Calculated properties

compound; theory; remark; result
Ge (110)/Ga2AsP (100) [zincblende (110)] interface, fit 3; r²SCAN+rVV10; -; "work of separation 1.56 J/m²; shortest distance across 2.39 Å; interface dipole 0.04 eV"
melt-quenched amorphous (HfO2)0.685(TiO2)0.191(Nb2O5)0.067(Ta2O5)0.056; r²SCAN+rVV10; a learned potential made the glass; "density 7.811 g/cm³; Young's modulus 138.206 GPa; mean coordination of the cations 6.187; mean bond length 2.055 Å; formation energy -3.470 eV/atom"